First-principles data

With r2SCAN meta-GGA, we obtain for TaNi2Ir (P4/mmm) a Ta 5d orbital occupancy per atom of 4.0, an occupied Ta 5d band center relative to the Fermi level of -4.22 eV, a Ni 3d orbital occupancy per atom of 8.8, an occupied Ni 3d band center relative to the Fermi level of -2.58 eV, an Ir 5d orbital occupancy per atom of 8.0 and an occupied Ir 5d band center relative to the Fermi level of -4.10 eV.

Calculations on HfNiCu (Cmcm) with r2SCAN meta-GGA yield a Hf 5d orbital occupancy per atom of 3.2, an occupied Hf 5d band center relative to the Fermi level of -2.60 eV, a Ni 3d orbital occupancy per atom of 8.8, an occupied Ni 3d band center relative to the Fermi level of -2.37 eV, a Cu 3d orbital occupancy per atom of 9.7 and an occupied Cu 3d band center relative to the Fermi level of -3.31 eV.

With r2SCAN meta-GGA, we obtain for YTi2Sn (Cmcm) an Y 4d orbital occupancy per atom of 2.1, an occupied Y 4d band center relative to the Fermi level of -1.63 eV, a Ti 3d orbital occupancy per atom of 2.9, an occupied Ti 3d band center relative to the Fermi level of -1.17 eV, a Sn 5s orbital occupancy per atom of 1.4 and an occupied Sn 5s band center relative to the Fermi level of -7.60 eV.

Calculations on CsK2In3F12 (R-3m) with r2SCAN meta-GGA yield a Cs 5p orbital occupancy per atom of 5.9, a VBM-referenced center of mass of the occupied Cs 5p partial DOS of -3.84 eV, a K 3p orbital occupancy per atom of 6.0, a VBM-referenced center of mass of the occupied K 3p partial DOS of -9.70 eV, an In 5s orbital occupancy per atom of 0.4 and a VBM-referenced center of mass of the occupied In 5s partial DOS of -4.09 eV.

With r2SCAN meta-GGA, we obtain for the Mn-Ni-Ga compound MnNi₃Ga (C2/c) a Ga 4p orbital occupancy per atom of 2.8 and an occupied Ga 4p band center relative to the Fermi level of -4.09 eV.

Calculations on C₁₆H₂₀INO₂ (P-1) with r2SCAN+rVV10 yield a C 2p orbital occupancy per atom of 2.8, a VBM-referenced center of mass of the occupied C 2p partial DOS of -5.51 eV, a H 1s orbital occupancy per atom of 0.6, a VBM-referenced center of mass of the occupied H 1s partial DOS of -6.20 eV, an O 2p orbital occupancy per atom of 4.6 and a VBM-referenced center of mass of the occupied O 2p partial DOS of -4.82 eV.

With r2SCAN meta-GGA, we obtain for NbMn4In (F-43m) an In 5p orbital occupancy per atom of 2.7 and an occupied In 5p band center relative to the Fermi level of -3.49 eV.

Calculations on the Mn-Co-Rh-Al compound MnCoRhAl (F-43m) with r2SCAN meta-GGA yield a Mn 3d orbital occupancy per atom of 5.6, an occupied Mn 3d band center relative to the Fermi level of -2.90 eV, a Co 3d orbital occupancy per atom of 7.9, an occupied Co 3d band center relative to the Fermi level of -2.14 eV, a Rh 4d orbital occupancy per atom of 8.5 and an occupied Rh 4d band center relative to the Fermi level of -3.23 eV.

Calculations on scandium palladium aluminum silicide (Sc₃PdAl₃Si₂) (P-62m) with r2SCAN meta-GGA yield a Sc 3d orbital occupancy per atom of 1.9, an occupied Sc 3d band center relative to the Fermi level of -2.31 eV, a Pd 4d orbital occupancy per atom of 9.3, an occupied Pd 4d band center relative to the Fermi level of -4.54 eV, an Al 3p orbital occupancy per atom of 2.4 and an occupied Al 3p band center relative to the Fermi level of -3.94 eV.

Calculations on wurtzite Ge₀.₅Si₀.₅ (P6₃mc) with r2SCAN meta-GGA yield a Ge 4s orbital occupancy per atom of 1.3, a VBM-referenced center of mass of the occupied Ge 4s partial DOS of -9.67 eV, a Ge 4p orbital occupancy per atom of 2.8, a VBM-referenced center of mass of the occupied Ge 4p partial DOS of -3.98 eV, a Si 3p orbital occupancy per atom of 2.7 and a VBM-referenced center of mass of the occupied Si 3p partial DOS of -4.04 eV.

With r2SCAN+rVV10, we obtain for Cl₂F₂U (C2/m) a F 2p orbital occupancy per atom of 5.3 and a VBM-referenced center of mass of the occupied F 2p partial DOS of -5.57 eV.

Calculations on the Eu-Pd-Zn compound EuPdZn (Pnma) with r2SCAN meta-GGA yield a Eu 5d orbital occupancy per atom of 1.9, an occupied Eu 5d band center relative to the Fermi level of -2.58 eV, a Eu 4f orbital occupancy per atom of 6.8, an occupied Eu 4f band center relative to the Fermi level of -0.40 eV, a Pd 4d orbital occupancy per atom of 9.4 and an occupied Pd 4d band center relative to the Fermi level of -3.13 eV.

Calculations on the La-Pd-Sn compound La₃Pd₂Sn₇ (Cmmm) with r2SCAN meta-GGA yield a Sn 5s orbital occupancy per atom of 1.4, an occupied Sn 5s band center relative to the Fermi level of -7.40 eV, a Sn 5p orbital occupancy per atom of 2.6 and an occupied Sn 5p band center relative to the Fermi level of -2.76 eV.

With r2SCAN+U, we obtain for sodium iron ruthenium oxide (Na₂FeRuO₆) (P2₁/c) a Fe 3d orbital occupancy per atom of 5.7, an occupied Fe 3d band center relative to the Fermi level of -5.81 eV, a Ru 4d orbital occupancy per atom of 5.3, an occupied Ru 4d band center relative to the Fermi level of -5.56 eV, an O 2p orbital occupancy per atom of 4.9 and an occupied O 2p band center relative to the Fermi level of -2.91 eV.

Calculations on LaH(CN₂) (P2₁/m) with r2SCAN meta-GGA yield a La 5d orbital occupancy per atom of 1.4, a VBM-referenced center of mass of the occupied La 5d partial DOS of -2.66 eV, a La 4f orbital occupancy per atom of 0.2, a VBM-referenced center of mass of the occupied La 4f partial DOS of -1.69 eV, a C 2p orbital occupancy per atom of 1.9 and a VBM-referenced center of mass of the occupied C 2p partial DOS of -4.87 eV.

With r2SCAN+rVV10, we obtain for barium bismuth oxide (Ba₃BiO) (Pm-3m) an O 2p orbital occupancy per atom of 5.3 and an occupied O 2p band center relative to the Fermi level of -4.43 eV.

With r2SCAN meta-GGA, we obtain for the Sc-Hf-Rh compound ScHfRh₂ (Fm-3m) a Sc 3d orbital occupancy per atom of 1.8, an occupied Sc 3d band center relative to the Fermi level of -3.01 eV, a Hf 5d orbital occupancy per atom of 2.8, an occupied Hf 5d band center relative to the Fermi level of -3.25 eV, a Rh 4d orbital occupancy per atom of 8.4 and an occupied Rh 4d band center relative to the Fermi level of -3.30 eV.

With r2SCAN+rVV10, we obtain for Tl₃CmCl₆ (P2₁/c) a Tl 6s orbital occupancy per atom of 1.9, a VBM-referenced center of mass of the occupied Tl 6s partial DOS of -3.05 eV, a Tl 6p orbital occupancy per atom of 0.7, a per-atom curium 6d orbital population (occupied states) of 1.7, a per-atom curium 5f orbital population (occupied states) of 7.1 and an ε_5f − E_VBM (Cm, occupied states) of -1.63 eV.

With r2SCAN meta-GGA, we obtain for Sc10As3P3 (P-62m) a Sc 3d orbital occupancy per atom of 2.0, an occupied Sc 3d band center relative to the Fermi level of -2.03 eV, an As 4s orbital occupancy per atom of 1.5, an occupied As 4s band center relative to the Fermi level of -11.85 eV, an As 4p orbital occupancy per atom of 4.0 and an occupied As 4p band center relative to the Fermi level of -3.84 eV.

Calculations on Sb₂Sc₆Se₃Sn (C2/m) with r2SCAN meta-GGA yield a Sb 5s orbital occupancy per atom of 1.6, an occupied Sb 5s band center relative to the Fermi level of -10.01 eV, a Sb 5p orbital occupancy per atom of 4.0, an occupied Sb 5p band center relative to the Fermi level of -3.03 eV, a Se 4p orbital occupancy per atom of 4.8 and an occupied Se 4p band center relative to the Fermi level of -4.95 eV.

With r2SCAN meta-GGA, we obtain for Ruddlesden–Popper Li₂Nb₂O₇Sr (Cmcm) a Nb 4d orbital occupancy per atom of 2.5, a VBM-referenced center of mass of the occupied Nb 4d partial DOS of -3.64 eV, an O 2p orbital occupancy per atom of 5.0 and a VBM-referenced center of mass of the occupied O 2p partial DOS of -2.11 eV.

With r2SCAN+rVV10, we obtain for rubidium silver cadmium chloride (Rb₂AgCdCl₅) (Cmc2₁) a Rb 4p orbital occupancy per atom of 6.0, a VBM-referenced center of mass of the occupied Rb 4p partial DOS of -9.50 eV, an Ag 4d orbital occupancy per atom of 9.9, a VBM-referenced center of mass of the occupied Ag 4d partial DOS of -1.83 eV, a Cd 4d orbital occupancy per atom of 10 and a VBM-referenced center of mass of the occupied Cd 4d partial DOS of -7.70 eV.

With r2SCAN meta-GGA, we obtain for strontium tin silicide (Sr₄Sn₅Si₂) (P2/m) a Sn 5s orbital occupancy per atom of 1.6, an occupied Sn 5s band center relative to the Fermi level of -7.24 eV, a Sn 5p orbital occupancy per atom of 3.1, an occupied Sn 5p band center relative to the Fermi level of -2.42 eV, a Si 3p orbital occupancy per atom of 3.3 and an occupied Si 3p band center relative to the Fermi level of -3.21 eV.

With r2SCAN meta-GGA, we obtain for yttrium bismuth oxide (Y₃BiO₃) (C2/m) an O 2p orbital occupancy per atom of 4.9 and a VBM-referenced center of mass of the occupied O 2p partial DOS of -5.80 eV.